Formula  Symmetry  Case  Theory  Remark  Result
BaHfB2O6  #167  Vac_B center  r2SCAN with HSE06 band edges  further charges may be stable  emission width at 300 K (electron capture at charge -2) 0.73 eV
orthorhombic magnesium silicon nitride  #33  Si_N center, Wyckoff site 4a, x = 0.11, y = 0.16, z = 0.42  r2SCAN with HSE06 band edges  further charges may be stable  emission width at 300 K (hole capture at charge -1) 0.54 eV
tetragonal calcium tungstate  -  Gd_Ca center  r2SCAN with HSE06 band edges  further charges may be stable  emission width at 300 K (hole capture at charge 0) 0.70 eV
α-silicon nitride  #159  Ga_Si center, crystallographic site 6c, frac. coords. [0.09, 0.83, 0.29]  r2SCAN with HSE06 band edges  further charges may be stable  emission width at 300 K (electron capture at charge 0) 0.63 eV
BaTi2O5 (barium dititanate)  #62  Ta_Ti center, crystallographic site 4c, frac. coords. [0.27, 0.25, 0.9]  r2SCAN with HSE06 band edges  further charges may be stable  emission width at 300 K (hole capture at charge 0) 0.55 eV
double perovskite PtZnLa2O6  -  Vac_O center, reduced coordinates (0.35, 0.21, 0.05), position 4e  r2SCAN with HSE06 band edges  further charges may be stable  emission width at 300 K (electron capture at charge +1) 0.51 eV
kyawthuite (bismuth antimonate)  -  Si_Sb center  r2SCAN with HSE06 band edges  -  emission width at 300 K (electron capture at charge 0) 0.66 eV
Ca2V2O7 (calcium pyrovanadate)  #12  F_O center, on the 4i (0.39, 0, 0.71) site  r2SCAN with HSE06 band edges  further charges may be stable  emission width at 300 K (hole capture at charge 0) 0.71 eV